Simulation summary

Q: What does DFT (r2SCAN) give for the Zr-Pd-Ga compound ZrPd$_{7}$Ga$_{2}$ [I4/mmm]?
A: The interband ε$_{2}$ at 3 eV is 15 and the interband ε$_{2}$ at 5 eV is 7.8.

Q: What does hybrid DFT (HSE06) give for ordered Sc$_{0.5}$Al$_{0.5}$N [Pmc2$_{1}$]?
A: The theoretical band gap E$_{g}$ is 4.23 eV.

Task: estimate the r2SCAN with spin–orbit coupling result for ZnSnSbAs [Cc] (remark: The undoped crystal's own electrons and holes change the coefficient by 10 μV/K or more up to 10¹⁸ per cm³ at 300 K, up to 10¹⁹ at 600 K and up to 10¹⁹ at 900 K, and the second set's often at heavier doping and lower temperature too. Those values, of which some even have their sign reversed, hang on the gap, and on giving electrons and holes the same relaxation time. r2SCAN usually makes a gap too narrow. HSE06 gives these bands a gap of 0.45 eV).
Answer: intrinsic S at T = 300 K along the principal axis with the smallest σ -187 μV/K, intrinsic S at T = 600 K along the principal axis with the smallest σ -142 μV/K and intrinsic S at T = 900 K along the principal axis with the smallest σ -151 μV/K

Task: estimate the DFT (r2SCAN) result for CuBS$_{2}$ [P2$_{1}$] (remark: signs depend on the cell's orientation).
Answer: second harmonic generation (SHG) coefficient d$_{16}$ 67.1 pm/V, second harmonic generation (SHG) coefficient d$_{22}$ -46.7 pm/V, second harmonic generation (SHG) coefficient d$_{23}$ 44.8 pm/V and second harmonic generation (SHG) coefficient d$_{14}$ -17.8 pm/V

Q: What does DFT (r2SCAN) give for ordered Mg$_{1.5}$Zn$_{4.5}$Ga [Immm]?
A: The ρλ along the worst axis is 14.2 ×10⁻¹⁶ Ω m².

Q: What does r2SCAN+rVV10 give for Si$_{41}$C$_{27}$H$_{32}$ glass (at.%, ρ = 2.045 g/cm³) (remark: a learned potential made the glass; the alloy has partly unmixed; this method failed its lab check; its conductivities tend to be low)?
A: The vibrational thermal conductivity at 100 K in the Allen–Feldman model is 0.296 W m-1 K-1, the vibrational thermal conductivity at 150 K in the Allen–Feldman model is 0.429 W m-1 K-1, the vibrational thermal conductivity at 200 K in the Allen–Feldman model is 0.524 W m-1 K-1, the vibrational thermal conductivity at 250 K in the Allen–Feldman model is 0.593 W m-1 K-1, the vibrational thermal conductivity at 400 K in the Allen–Feldman model is 0.712 W m-1 K-1 and the vibrational thermal conductivity at 500 K in the Allen–Feldman model is 0.752 W m-1 K-1.

Task: estimate the DD-RSH-CAM result for titanium at an interstitial site (Ti$_\text{i}$) in aluminum nitride (AlN).
Answer: (3+/4+) level relative to the valence band maximum 1.13 eV, (3+/4+) level's depth below the conduction band minimum 5.34 eV, (2+/3+) level relative to the valence band maximum 2.75 eV, (2+/3+) level's depth below the conduction band minimum 3.72 eV, (+/2+) level relative to the valence band maximum 4.63 eV and (+/2+) level's depth below the conduction band minimum 1.84 eV

Task: estimate the DFT (r2SCAN) result for a (011)-oriented surface of Mg-Au-In compound MgAu$_{14}$In [Amm2] (remark: perhaps lowered by a distortion).
Answer: surface energy 0.88 J m-2

Task: estimate the r2SCAN with spin–orbit coupling result for sodium rhodium chloride (NaRhCl$_{4}$) [C2/c].
Answer: SOC-corrected r2SCAN band gap 2.02 eV

Q: What does DFT (r2SCAN) give for the Ca-Cu-Zn compound Ca$_{2}$Cu$_{3}$Zn [Fmmm]?
A: The density of states at the Fermi level is 0.45 per eV per atom.

Q: What does DFT (r2SCAN) give for diffusion of interstitial hafnium in SiC (3C, net charge +4) (remark: this method missed its lab check)?
A: The ΔE$_{m}$ for three-dimensional migration is 2.61 eV.

Task: estimate the r2SCAN with spin–orbit coupling result for AlGeP [P3m1] (remark: The undoped crystal's own electrons and holes change the coefficient by 10 μV/K or more up to 10¹⁸ per cm³ at 900 K, and the second set's often at heavier doping and lower temperature too. Those values hang on the gap, and on giving electrons and holes the same relaxation time. r2SCAN usually makes a gap too narrow. HSE06 gives these bands a gap of 1.20 eV).
Answer: intrinsic conductivity normalised by the relaxation time τ at 600 K 0.0011 ×10¹⁸ per Ω m s and intrinsic conductivity normalised by the relaxation time τ at 900 K 0.039 ×10¹⁸ per Ω m s

Q: What does hybrid DFT (HSE06) give for Sr3Co2RhO9 [C2]?
A: The theoretical smallest direct band-gap energy E$_{g}$,dir is 0.95 eV.

Q: What does DFT (LDA) give for the Cu-Ga-Sn compound Cu$_{2}$Ga$_{2}$Sn [P$\bar{3}$m1]?
A: The electronic density of states near the Fermi level (within about 0.2 eV) is 0.335 states/eV per atom.

Q: What does HSE06 with spin-orbit coupling give for CuAu-ordered Ga$_{0.5}$Al$_{0.5}$As [P$\bar{4}$m2]?
A: The theoretical band gap E$_{g}$ is 1.73 eV.

Task: estimate the DFT (r2SCAN) result for the Mg-Hf-In compound Mg$_{3}$HfIn$_{4}$ [I4/mmm].
Answer: elastic modulus c$_{11}$ 99.7 GPa, elastic modulus c$_{12}$ 31.8 GPa, elastic modulus c$_{13}$ 47.1 GPa, elastic modulus c$_{33}$ 96.9 GPa, elastic modulus c$_{44}$ 15.6 GPa and elastic modulus c$_{66}$ 40.7 GPa

Task: estimate the DFT (r2SCAN) result for barium rhodium silicide (BaRh$_{6}$Si$_{4}$) [P$\bar{6}$m2].
Answer: ρ 8.67 g/cm³, formation energy ΔE$_{cp}$ relative to the most competing phases 35 meV per atom, cohesive energy of the solid 5.68 eV atom⁻¹ and DOS at E$_{F}$ 0.32 per eV per atom

Q: What does DFT (r2SCAN) give for the Sc-Co-Al compound ScCoAl$_{4}$ [Pmma]?
A: The elastic modulus c$_{44}$ is 93.5 GPa, the elastic modulus c$_{55}$ is 76.5 GPa and the elastic modulus c$_{66}$ is 95.5 GPa.

Task: estimate the DFT (r2SCAN) result for potassium aluminum selenide (KAlSe$_{2}$) [R$\bar{3}$m].
Answer: wavenumber of the lowest-lying optical phonon at the Brillouin zone centre (negative if imaginary) 103.5 1/cm, average κ$_{L}$ at 300 K 3.196 W m-1 K-1, lattice thermal conductivity κ$_{⊥}$ (normal to c) at 300 K 3.427 W m-1 K-1, phonon thermal conductivity along the c-axis at 300 K 2.733 W m-1 K-1 and directionally averaged lattice thermal conductivity at 300 K without isotope scattering 3.246 W m-1 K-1

Task: estimate the r2SCAN+rVV10 with HSE06 band edges result for nitrogen substituting for tellurium (N$_\text{Te}$) in Sb$_{2}$Te$_{3}$ [C2/m] (site 4i at 0.36 0 0.5, in the growth that favours it most) (remark: further charges may be stable).
Answer: defect formation energy E^f for a mid-gap Fermi level 2.41 eV

Q: What does r2SCAN+rVV10 give for barium chromium tantalum selenide (Ba$_{2}$CrTaSe$_{6}$) [C2/m]?
A: The magnitude of the spin contribution to the chromium magnetic moment in the presence of SOC is 2.80 μB.

Task: estimate the r2SCAN+rVV10 result for NbOI$_{3}$ [C2].
Answer: P$_{s}$ 16.4 μC/cm², upper limit of the energy barrier to polarisation reversal 3.3 meV per atom, upper bound on the polar well depth 3.3 meV per atom, upper limit of the intrinsic coercive field 1.6 MV/cm and excess energy of the non-polar reference phase over the polar crystal 3.3 meV per atom

Q: What does r2SCAN+rVV10 give for palladium telluride (PdTe$_{2}$) [Cmc2$_{1}$]?
A: The interband ε$_{2}$ at 3 eV is 7.5 and the interband ε$_{2}$ at 5 eV is 2.8.

Q: What does rev-vdW-DF2 give for SiBrCl$_{2}$ [P2$_{1}$/c]?
A: The theoretical band gap E$_{g}$ is 4.53 eV.